Computed values

Pd5GaAs (P4/mmm) was studied in r²SCAN, where its electrons per atom (filled shells, As 4s) equals 1.5, its band centre from the Fermi level (filled shells, As 4s) equals -12.50 eV, its electrons per atom (filled shells, As 4p) equals 3.5 and its band centre from the Fermi level (filled shells, As 4p) equals -4.92 eV.

orthorhombic La2Ag3Au (Pmm2) was studied in r²SCAN, where its absorption of a small sphere in water (400 to 700 nm) equals 36 μm²/μm³ and its absorption of a small sphere in water (700 to 1350 nm) equals 3.8 μm²/μm³.

Within r²SCAN, monoclinic BaYInO4 (P21/c) is found to have a rms displacement at 298 K (Ba, a) of 0.090 Å, a rms displacement at 298 K (Ba, b) of 0.083 Å, a rms displacement at 298 K (Ba, c) of 0.091 Å, a rms displacement at 298 K (Y, a) of 0.067 Å, a rms displacement at 298 K (Y, b) of 0.067 Å and a rms displacement at 298 K (Y, c) of 0.078 Å.

Hf2InB (R-3m) was studied in r²SCAN, where its colour CIELAB (L*) equals 74, its colour CIELAB (a*) equals -2, its colour CIELAB (b*) equals 0.00 and its colour CIELAB (C*) equals 2.

Within r²SCAN, hexagonal Sc6Rh5Al7 (P63/mcm) is found to have a calculated band gap of 0.00 eV.

RbTaWO6 (Ima2) was studied in r²SCAN, where its field gradient Vzz (Rb) equals 1.87 ×10²¹ V/m², its field gradient's asymmetry (Rb) equals 0.38, its quadrupole coupling size (Rb) equals 6.04 MHz, its highest NQR line (Rb) equals 3.10 MHz, its field gradient Vzz (Ta) equals -13.3 ×10²¹ V/m² and its field gradient's asymmetry (Ta) equals 0.34.

Within r²SCAN, tetragonal Pd5Cu4Ag (P4/mmm) is found to have a plasma frequency of 5.35 eV, a rms Fermi velocity of 5.21 ×10⁵ m/s, a resistivity times mean free path of 11.7 ×10⁻¹⁶ Ω m², a lowest plasma frequency of 4.57 eV, a highest plasma frequency of 5.70 eV and a resistivity times mean free path along best axis of 10.2 ×10⁻¹⁶ Ω m².

C15H15ClO6 (P21) was studied in r2SCAN+rVV10, where its mean Bader basin volume (C) equals 8.5 Å³, its mean Bader basin volume (H) equals 6.3 Å³, its mean Bader basin volume (O) equals 16.0 Å³ and its mean Bader basin volume (Cl) equals 29.3 Å³.

Cr3Ge (Pm-3n) (-1.5% biaxial strain in the (111) plane) was studied in PBEsol, where its lowest optical phonon at the zone centre (negative if imaginary) equals 164.0 cm⁻¹.

rhombohedral Rb6SnCl8 (R-3) was studied in r2SCAN+rVV10 shifted to the HSE06 gap, where its refractive index at long wavelengths equals 1.69, its electronic permittivity equals 2.84, its refractive index at 589 nm equals 1.72, its birefringence at long wavelengths equals 0.003, its birefringence at 589 nm equals 0.003 and its Abbe number equals 26.

MnSnO4 (I41md) was studied in r²SCAN, where its volume equals 10.7 Å³ per atom.

V2O3F (Amm2) was studied in r2SCAN+U, where its other spins edge below the valence band top equals 1.78 eV and its other spins edge above the conduction band bottom equals 1.34 eV.

Within r2SCAN with HSE06 band edges, Ta3Sb on c-BN(001) (remark: this method failed its lab check) is found to have an electron barrier of 3.50 eV and a hole barrier of 2.28 eV.

Within r2SCAN+rVV10, trigonal RbAgTiBr6 (P312) is found to have an energy above hull of 77 meV/atom, a cohesive energy of 3.22 eV/atom and a density of 3.93 g/cm³.

Within r²SCAN, the (10-11) surface of NaNbN2 (R-3m) (ending in half a plane of Na over N) is found to have an outer atoms move out from slab middle (Na) of 0.13 Å.

tetragonal NdRuAsO (P4/nmm) was studied in HSE06, where its undoped Seebeck coefficient (a, 300 K) equals 1 μV/K, its undoped Seebeck coefficient (a, 600 K) equals 3 μV/K, its undoped Seebeck coefficient (a, 900 K) equals 5 μV/K, its undoped Seebeck coefficient (c, 300 K) equals -9 μV/K, its undoped Seebeck coefficient (c, 600 K) equals -5 μV/K and its undoped Seebeck coefficient (c, 900 K) equals 10 μV/K.